Task: estimate the AM05 result for heptachromium tricarbide (Cr7C3) (space group Pnma, #62).
Answer: Cr spin magnetic moment ms 0.00 μB